compound; space group; method; result
PbCd₃Zn₂Se₆; No. 8; WC; "unit cell volume 646.5 Å³; number of formula units Z 2"
TiReGe; No. 189; PBE; unit cell volume (Z = 3) 137.3 Å³
BaSrLuBiO₆; No. 4; HSE06; cell volume (20 atoms) 299.2 Å³
Cs₂PbF₆; No. 164; HSE06; volume of the conventional unit cell (Z = 1) 187.6 Å³